{"compound": "diamond (C)", "system": "interstitial lithium", "method": "r²SCAN with HSE06 band edges", "remark": "further charges may be stable", "zero-phonon transition energy for hole capture by the q = 0 defect [eV]": 4.59, "Franck–Condon shift for hole capture at charge 0 [eV]": 1.12, "mean energy of the phonons coupled to hole capture by a centre of charge 0 [meV]": 79, "lower bound to the Huang-Rhys S factor for hole capture at a centre in charge state 0": 14.3, "ΔEb (classical, nonradiative hole capture, q = 0) [eV]": 2.68, "Eem (radiative h⁺ capture, initial charge 0) [eV]": 3.47}
{"compound": "RuPSe", "space_group": "#14", "system": "chlorine substituting for selenium", "method": "r²SCAN with HSE06 band edges", "zero-phonon transition energy for hole capture by the q = 0 defect [eV]": 0.45, "Franck–Condon shift for hole capture at charge 0 [eV]": 0.17, "mean energy of the phonons coupled to hole capture by a centre of charge 0 [meV]": 30, "lower bound to the Huang-Rhys S factor for hole capture at a centre in charge state 0": 5.7, "ΔEb (classical, nonradiative hole capture, q = 0) [eV]": 0.12, "Eem (radiative h⁺ capture, initial charge 0) [eV]": 0.28}
{"compound": "trigonal Y2O2S", "system": "interstitial yttrium", "method": "r²SCAN with HSE06 band edges", "zero-phonon transition energy for hole capture by the q = +2 defect [eV]": 2.44, "Franck–Condon shift for hole capture at charge +2 [eV]": 0.54, "mean energy of the phonons coupled to hole capture by a centre of charge +2 [meV]": 58, "lower bound to the Huang-Rhys S factor for hole capture at a centre in charge state +2": 9.3, "Eem (radiative h⁺ capture, initial charge +2) [eV]": 1.90}
{"compound": "AgSnO(AsO4)", "space_group": "C2/c", "system": "Ag vacancy", "method": "r²SCAN with HSE06 band edges", "remark": "further charges may be stable", "zero-phonon transition energy for electron capture by the q = 0 defect [eV]": 1.23, "Franck–Condon shift for electron capture at charge 0 [eV]": 0.80, "average phonon energy for electron capture in charge state 0 [meV]": 53, "Huang–Rhys factor (lower bound) for electron capture in the 0 charge state": 15.2, "classical activation energy for non-radiative electron capture by a centre of charge 0 [eV]": 0.06}
{"compound": "TaVO5", "space_group": "#14", "system": "vacant tantalum site, site multiplicity 4, Wyckoff letter e, coordinates 0.44 0.75 0.8", "method": "r²SCAN with HSE06 band edges", "remark": "further charges may be stable", "zero-phonon transition energy for electron capture by the q = +3 defect [eV]": 1.85, "Franck–Condon shift for electron capture at charge +3 [eV]": 1.44}
{"compound": "tetragonal BaTiO3", "space_group": "#99", "system": "copper substituting for titanium", "method": "HSE06 hybrid DFT", "remark": "further charges may be stable; By its imaginary polar vibration the perfect crystal would distort at 0 K, and these numbers are for the undistorted form", "zero-phonon transition energy for hole capture by the q = -3 defect [eV]": 2.75, "Franck–Condon shift for hole capture at charge -3 [eV]": 0.95, "mean energy of the phonons coupled to hole capture by a centre of charge -3 [meV]": 73, "lower bound to the Huang-Rhys S factor for hole capture at a centre in charge state -3": 13.1, "ΔEb (classical, nonradiative hole capture, q = -3) [eV]": 0.86, "Eem (radiative h⁺ capture, initial charge -3) [eV]": 1.81}
{"compound": "CsSbF6", "space_group": "#148", "system": "interstitial fluorine", "method": "r²SCAN with HSE06 band edges", "zero-phonon transition energy for electron capture by the q = 0 defect [eV]": 4.36, "Franck–Condon shift for electron capture at charge 0 [eV]": 1.77, "average phonon energy for electron capture in charge state 0 [meV]": 52, "Huang–Rhys factor (lower bound) for electron capture in the 0 charge state": 33.8, "luminescence peak if a centre of charge 0 captures an electron radiatively [eV]": 2.58}
{"compound": "2H-SnS2", "system": "iron substituting for tin", "method": "r²SCAN+rVV10 with HSE06 band edges", "remark": "further charges may be stable", "zero-phonon transition energy for hole capture by the q = -1 defect [eV]": 1.34, "Franck–Condon shift for hole capture at charge -1 [eV]": 0.22, "Eem (radiative h⁺ capture, initial charge -1) [eV]": 1.12, "emission FWHM at 300 K for hole capture in charge state -1 [eV]": 0.25}
{"compound": "BaSc2Si3O10", "space_group": "#11", "system": "lanthanum substituting for barium", "method": "r²SCAN with HSE06 band edges", "zero-phonon transition energy for hole capture by the q = 0 defect [eV]": 5.54, "Franck–Condon shift for hole capture at charge 0 [eV]": 1.05, "mean energy of the phonons coupled to hole capture by a centre of charge 0 [meV]": 65, "lower bound to the Huang-Rhys S factor for hole capture at a centre in charge state 0": 16.1, "ΔEb (classical, nonradiative hole capture, q = 0) [eV]": 4.82, "Eem (radiative h⁺ capture, initial charge 0) [eV]": 4.49}
{"compound": "diopside-type CaMgGe2O6", "system": "antisite germanium on the magnesium sublattice", "method": "r²SCAN with HSE06 band edges", "remark": "further charges may be stable", "zero-phonon transition energy for hole capture by the q = 0 defect [eV]": 3.56, "Franck–Condon shift for hole capture at charge 0 [eV]": 1.29, "mean energy of the phonons coupled to hole capture by a centre of charge 0 [meV]": 59, "lower bound to the Huang-Rhys S factor for hole capture at a centre in charge state 0": 21.9, "ΔEb (classical, nonradiative hole capture, q = 0) [eV]": 1.00, "Eem (radiative h⁺ capture, initial charge 0) [eV]": 2.27}
{"compound": "cuprite Cu2O", "system": "zinc substituting for copper", "method": "r²SCAN with HSE06 band edges", "remark": "further charges may be stable", "zero-phonon transition energy for hole capture by the q = 0 defect [eV]": 1.29, "Franck–Condon shift for hole capture at charge 0 [eV]": 0.06, "Eem (radiative h⁺ capture, initial charge 0) [eV]": 1.23, "emission FWHM at 300 K for hole capture in charge state 0 [eV]": 0.13}
{"compound": "Bi12SnO20", "space_group": "#197", "system": "vacant oxygen site, 8c lattice site at (0.19, 0.19, 0.19) in reduced coordinates", "method": "r²SCAN with HSE06 band edges", "remark": "further charges may be stable", "zero-phonon transition energy for hole capture by the q = 0 defect [eV]": 2.23, "Franck–Condon shift for hole capture at charge 0 [eV]": 0.96, "mean energy of the phonons coupled to hole capture by a centre of charge 0 [meV]": 27, "lower bound to the Huang-Rhys S factor for hole capture at a centre in charge state 0": 36.2, "ΔEb (classical, nonradiative hole capture, q = 0) [eV]": 0.41, "Eem (radiative h⁺ capture, initial charge 0) [eV]": 1.26}
{"compound": "SrB2S4", "space_group": "#14", "system": "fluorine substituting for sulfur, site multiplicity 4, Wyckoff letter e, coordinates 0.27 0.01 0.86", "method": "r²SCAN with HSE06 band edges", "zero-phonon transition energy for electron capture by the q = 0 defect [eV]": 2.24, "Franck–Condon shift for electron capture at charge 0 [eV]": 2.17, "average phonon energy for electron capture in charge state 0 [meV]": 13, "Huang–Rhys factor (lower bound) for electron capture in the 0 charge state": 164.6, "classical activation energy for non-radiative electron capture by a centre of charge 0 [eV]": 0.00}
{"compound": "ordered Mg0.8Zn0.2Se", "space_group": "#160", "system": "vanadium substituting for magnesium, 3a site at (0, 0, 0.4)", "method": "r²SCAN+rVV10 with HSE06 band edges", "zero-phonon transition energy for hole capture by the q = 0 defect [eV]": 1.82, "Franck–Condon shift for hole capture at charge 0 [eV]": 0.46, "mean energy of the phonons coupled to hole capture by a centre of charge 0 [meV]": 26, "lower bound to the Huang-Rhys S factor for hole capture at a centre in charge state 0": 17.6, "ΔEb (classical, nonradiative hole capture, q = 0) [eV]": 1.00, "Eem (radiative h⁺ capture, initial charge 0) [eV]": 1.36}
{"compound": "Sr2RhTaO6", "space_group": "I4/m", "system": "Ti on Ta's site", "method": "r²SCAN with HSE06 band edges", "remark": "further charges may be stable", "zero-phonon transition energy for electron capture by the q = 0 defect [eV]": 2.58, "Franck–Condon shift for electron capture at charge 0 [eV]": 0.46, "average phonon energy for electron capture in charge state 0 [meV]": 77, "Huang–Rhys factor (lower bound) for electron capture in the 0 charge state": 6.0, "classical activation energy for non-radiative electron capture by a centre of charge 0 [eV]": 2.44, "luminescence peak if a centre of charge 0 captures an electron radiatively [eV]": 2.12}
{"compound": "Sr2TaN3", "space_group": "#15", "system": "titanium substituting for tantalum", "method": "r²SCAN with HSE06 band edges", "zero-phonon transition energy for electron capture by the q = 0 defect [eV]": 2.76, "Franck–Condon shift for electron capture at charge 0 [eV]": 0.46, "average phonon energy for electron capture in charge state 0 [meV]": 53, "Huang–Rhys factor (lower bound) for electron capture in the 0 charge state": 8.6, "classical activation energy for non-radiative electron capture by a centre of charge 0 [eV]": 2.87, "luminescence peak if a centre of charge 0 captures an electron radiatively [eV]": 2.30}
{"compound": "filled skutterudite CeFe4P12", "space_group": "#204", "system": "vacant phosphorus site", "method": "r²SCAN with HSE06 band edges", "zero-phonon transition energy for electron capture by the q = +2 defect [eV]": 0.75, "Franck–Condon shift for electron capture at charge +2 [eV]": 0.09, "luminescence peak if a centre of charge +2 captures an electron radiatively [eV]": 0.66, "PL FWHM (300 K, electron capture, initial charge +2) [eV]": 0.16}
{"compound": "Rb3Pr3P4S16", "space_group": "#2", "system": "antisite rubidium on the praseodymium sublattice, lattice site 2i, frac. coords [0.26, 0.72, 0.26]", "method": "r²SCAN+rVV10 with HSE06 band edges", "zero-phonon transition energy for electron capture by the q = -1 defect [eV]": 2.00, "Franck–Condon shift for electron capture at charge -1 [eV]": 0.70, "average phonon energy for electron capture in charge state -1 [meV]": 39, "Huang–Rhys factor (lower bound) for electron capture in the -1 charge state": 17.6, "classical activation energy for non-radiative electron capture by a centre of charge -1 [eV]": 0.62, "luminescence peak if a centre of charge -1 captures an electron radiatively [eV]": 1.31}
{"compound": "Mg2InPN4", "space_group": "#31", "system": "iron substituting for magnesium", "method": "r²SCAN with HSE06 band edges", "zero-phonon transition energy for hole capture by the q = 0 defect [eV]": 2.05, "Franck–Condon shift for hole capture at charge 0 [eV]": 0.49, "mean energy of the phonons coupled to hole capture by a centre of charge 0 [meV]": 79, "lower bound to the Huang-Rhys S factor for hole capture at a centre in charge state 0": 6.3, "ΔEb (classical, nonradiative hole capture, q = 0) [eV]": 1.23, "Eem (radiative h⁺ capture, initial charge 0) [eV]": 1.56}
{"compound": "Sb2S3", "space_group": "P-1", "system": "S vacancy, site 2i at 0.28 0.43 0.61", "method": "r²SCAN+rVV10 with HSE06 band edges", "remark": "further charges may be stable; From another starting structure this defect rearranged the whole cell, so a lower form exists, its energies are upper limits, and its levels may be wrong", "zero-phonon transition energy for electron capture by the q = +2 defect [eV]": 1.85, "Franck–Condon shift for electron capture at charge +2 [eV]": 1.09, "luminescence peak if a centre of charge +2 captures an electron radiatively [eV]": 0.77, "PL FWHM (300 K, electron capture, initial charge +2) [eV]": 0.56}
{"compound": "Sr7GeN6", "space_group": "#60", "system": "vacant nitrogen site, Wyckoff position 8d at (0.04, 0.4, 0.36)", "method": "r²SCAN with HSE06 band edges", "remark": "further charges may be stable", "zero-phonon transition energy for electron capture by the q = +2 defect [eV]": 1.26, "Franck–Condon shift for electron capture at charge +2 [eV]": 0.54, "average phonon energy for electron capture in charge state +2 [meV]": 41, "Huang–Rhys factor (lower bound) for electron capture in the +2 charge state": 13.4, "classical activation energy for non-radiative electron capture by a centre of charge +2 [eV]": 0.24, "luminescence peak if a centre of charge +2 captures an electron radiatively [eV]": 0.72}
{"compound": "BaGaF5", "space_group": "#19", "system": "tin substituting for gallium", "method": "r²SCAN with HSE06 band edges", "zero-phonon transition energy for hole capture by the q = -1 defect [eV]": 5.59, "Franck–Condon shift for hole capture at charge -1 [eV]": 1.95, "mean energy of the phonons coupled to hole capture by a centre of charge -1 [meV]": 44, "lower bound to the Huang-Rhys S factor for hole capture at a centre in charge state -1": 44.6, "ΔEb (classical, nonradiative hole capture, q = -1) [eV]": 1.70, "Eem (radiative h⁺ capture, initial charge -1) [eV]": 3.65}
{"compound": "orthorhombic LaYO3", "system": "chlorine substituting for oxygen, Wyckoff position 8d at (0.19, 0.57, 0.69)", "method": "HSE06 hybrid DFT", "remark": "further charges may be stable", "zero-phonon transition energy for hole capture by the q = 0 defect [eV]": 5.19, "Franck–Condon shift for hole capture at charge 0 [eV]": 1.30, "mean energy of the phonons coupled to hole capture by a centre of charge 0 [meV]": 45, "lower bound to the Huang-Rhys S factor for hole capture at a centre in charge state 0": 29.2, "ΔEb (classical, nonradiative hole capture, q = 0) [eV]": 2.91, "Eem (radiative h⁺ capture, initial charge 0) [eV]": 3.89}
{"compound": "ScSbSe3", "space_group": "#160", "system": "promethium substituting for antimony", "method": "r²SCAN+rVV10 with HSE06 band edges", "remark": "further charges may be stable", "zero-phonon transition energy for hole capture by the q = -4 defect [eV]": 0.68, "Franck–Condon shift for hole capture at charge -4 [eV]": 0.51, "mean energy of the phonons coupled to hole capture by a centre of charge -4 [meV]": 11, "lower bound to the Huang-Rhys S factor for hole capture at a centre in charge state -4": 48.6, "ΔEb (classical, nonradiative hole capture, q = -4) [eV]": 0.01}